Within r2SCAN+U, AlHfMo3O8 [P63mc] is found to have a density of 6.62 g/cm^3 and a formation energy with respect to competing phases of 82 meV atom⁻¹.
Within PBEsol, stannite copper cadmium tin selenide [I4̄2m, No. 121] is found to have a density of 5.83 g/cm^3, a formation energy with respect to competing phases of 14 meV atom⁻¹ and a density of states at the Fermi level of 0.01 per eV per atom. As measured, Cu2CdSnSe4 (I-42m) has a density of 5.77 g/cm³ (tetragonal).
Within r2SCAN, Hf3ZrCN2 [I4mm] is found to have a density of 11.54 g/cm^3, an average nearest-neighbor distance ⟨dNN⟩ of 2.247 angstrom, an a-axis lattice constant of 4.560 angstrom, a lattice parameter c of 9.232 angstrom and a ⟨dNN⟩ (Zr site, 5-fold coordination) of 2.271 angstrom.
Within r2SCAN, Ag₄F₁₀Hf [I4/m, No. 87] is found to have a density of 6.63 g/cm^3.
non-crystalline Ti–Hf–O (18.3 at.% Ti, 15 at.% Hf and 66.7 at.% O) was studied in r2SCAN+rVV10 (remark: a learned potential made the glass), where its density equals 6.70 g/cm^3.
non-crystalline Hf–Sc–La–O (21.4 at.% Hf, 8.2 at.% Sc, 6.1 at.% La and 64.3 at.% O) was studied in r2SCAN+rVV10 (remark: a learned potential made the glass), where its density equals 7.686 g/cm^3, its E equals 123.226 GPa, its mean cationic coordination number ⟨CN⟩ equals 6.281, its average nearest-neighbor bond length equals 2.181 angstrom and its formation energy equals -3.760 eV atom⁻¹.
CuScSrTe₃ [Cmcm, No. 63] was studied in r2SCAN, where its density equals 5.71 g/cm^3, its formation energy with respect to competing phases equals -3 meV atom⁻¹ and its atomization energy per atom equals 4.06 eV atom⁻¹.
Within r2SCAN, O₈Sn₃Ti [Cmmm, No. 65] is found to have a density of 6.31 g/cm^3, a formation energy with respect to competing phases of 26 meV atom⁻¹ and an atomization energy per atom of 5.31 eV atom⁻¹.
Within r2SCAN, CeIrIn2 [Cmcm] is found to have a density of 10.2 g/cm^3.
Within r2SCAN, IrV₇ [Im3̄m, No. 229] is found to have a density of 8.62 g/cm^3, a formation energy with respect to competing phases of 12 meV atom⁻¹, an atomization energy per atom of 5.28 eV atom⁻¹ and a density of states at the Fermi level of 1.26 per eV per atom.
CSSc₂ [P6₃/mmc, No. 194] was studied in r2SCAN, where its density equals 3.62 g/cm^3, its formation energy with respect to competing phases equals 7 meV atom⁻¹, its atomization energy per atom equals 6.20 eV atom⁻¹ and its density of states at the Fermi level equals 0.02 per eV per atom.
Al₃N₅NiSi [P4₂mc, No. 105] was studied in r2SCAN, where its density equals 3.92 g/cm^3, its formation energy with respect to competing phases equals 124 meV atom⁻¹ and its atomization energy per atom equals 5.56 eV atom⁻¹.
Within r2SCAN, InGa4AlNAs5 [Cm] is found to have a density of 5.240 g/cm^3, an average nearest-neighbor distance ⟨dNN⟩ of 2.300 angstrom, an a-axis lattice constant of 20.25 angstrom, a cell length b of 3.939 angstrom, a lattice parameter c of 6.812 angstrom and a conventional unit-cell parameter β of 109.3 °.
CoRh2Ni3Zn6 [Immm] was studied in r2SCAN, where its density equals 9.495 g/cm^3, its average nearest-neighbor distance ⟨dNN⟩ equals 2.476 angstrom, its a-axis lattice constant equals 4.093 angstrom, its cell length b equals 5.798 angstrom, its lattice parameter c equals 12.28 angstrom and its Rh–neighbour distance averaged over the 8 closest atoms equals 2.531 angstrom.
Hf₄In₅Mg [P4/mmm, No. 123] was studied in r2SCAN, where its density equals 10.1 g/cm^3.
Ge₃Ti₅ [P6₃/mcm, No. 193] was studied in r2SCAN, where its density equals 5.92 g/cm^3, its formation energy with respect to competing phases equals -44 meV atom⁻¹, its atomization energy per atom equals 5.13 eV atom⁻¹ and its density of states at the Fermi level equals 0.55 per eV per atom.
Within r2SCAN, GaGe₄Mn₄Zn₃ [Amm2, No. 38] is found to have a density of 7.215 g/cm^3, an average nearest-neighbor distance ⟨dNN⟩ of 2.518 angstrom, an a-axis lattice constant of 5.434 angstrom, a cell length b of 5.436 angstrom, a lattice parameter c of 12.09 angstrom and a Ga–neighbour distance averaged over the 9 closest atoms of 2.666 angstrom.
Within r2SCAN, CuF₆MgPd [P4₂nm, No. 102] is found to have a density of 4.74 g/cm^3.
1T-platinum disulphide was studied in r2SCAN+rVV10, where its density equals 7.68 g/cm^3, its formation energy with respect to competing phases equals -100 meV atom⁻¹ and its atomization energy per atom equals 4.51 eV atom⁻¹. In the lab, it shows a density of 7.66 g/cm³ (hexagonal, powder) and a cohesive energy of 4.25 eV per atom (heats of formation).
non-crystalline GeSbTe (atomic ratio Ge:Sb:Te = 7:18:75) was studied in r2SCAN+rVV10 (remark: a learned potential made the glass), where its density equals 5.756 g/cm^3, its E equals 19.926 GPa, its mean coordination number (MCN) equals 2.493, its average nearest-neighbor bond length equals 2.830 angstrom and its formation energy equals 0.048 eV atom⁻¹.
CoFe₆ [R3̄, No. 148] was studied in r2SCAN, where its density equals 8.08 g/cm^3.
digallium monoxide (Ga₂O) [Pca2₁, No. 29] was studied in r2SCAN, where its density equals 5.52 g/cm^3, its formation energy with respect to competing phases equals 86 meV atom⁻¹, its atomization energy per atom equals 3.93 eV atom⁻¹ and its density of states at the Fermi level equals 0.10 per eV per atom. Experimentally, Ga2O (phase not stated) has a density of 4.77 g/cm³.
LiMgRbSe₂ [I4̄m2, No. 119] was studied in PBEsol, where its density equals 3.567 g/cm^3, its average nearest-neighbor distance ⟨dNN⟩ equals 2.795 angstrom, its a-axis lattice constant equals 4.267 angstrom, its lattice parameter c equals 14.04 angstrom and its ⟨dNN⟩ (Mg site, 4-fold coordination) equals 2.580 angstrom.
CuFe₄V₅ [P4/mmm, No. 123] was studied in PBEsol, where its density equals 7.760 g/cm^3, its average nearest-neighbor distance ⟨dNN⟩ equals 2.447 angstrom, its a-axis lattice constant equals 2.740 angstrom, its lattice parameter c equals 15.44 angstrom and its ⟨dNN⟩ (Cu site, 8-fold coordination) equals 2.592 angstrom.
C14 Co₂Mg [P6₃/mmc, No. 194] was studied in r2SCAN, where its density equals 5.97 g/cm^3 and its atomization energy per atom equals 3.70 eV atom⁻¹.
Within r2SCAN, Cu₂PtSc [I4/mmm, No. 139] is found to have a density of 10.57 g/cm^3, a formation energy with respect to competing phases of 40 meV atom⁻¹, an atomization energy per atom of 4.99 eV atom⁻¹ and a density of states at the Fermi level of 0.40 per eV per atom.
Be17P7N3S2 [P321] was studied in r2SCAN, where its density equals 2.36 g/cm^3 and its atomization energy per atom equals 4.26 eV atom⁻¹.
Within r2SCAN+rVV10, Zn2Sn2SbP3 [C2] is found to have a density of 4.98 g/cm^3, a formation energy with respect to competing phases of 32 meV atom⁻¹ and an atomization energy per atom of 3.15 eV atom⁻¹.
KN₂Ta [R3̄m, No. 166] (no spin) was studied in r2SCAN+rVV10, where its density equals 7.61 g/cm^3 and its atomization energy per atom equals 5.77 eV atom⁻¹.
FeO₆PdSr₂ [R3̄, No. 148] was studied in r2SCAN+U, where its density equals 5.97 g/cm^3.
Within r2SCAN, B₄FMg₂Ti [R3̄m, No. 166] is found to have a density of 3.35 g/cm^3, an atomization energy per atom of 5.22 eV atom⁻¹ and a density of states at the Fermi level of 0.29 per eV per atom.
Within r2SCAN+rVV10, amorphous Ge43Sb23Se18Te16 (remark: a learned potential made the glass) is found to have a density of 5.399 g/cm^3, an E of 33.929 GPa, a mean coordination number (MCN) of 3.163, an average nearest-neighbor bond length of 2.627 angstrom and a formation energy of 0.031 eV atom⁻¹.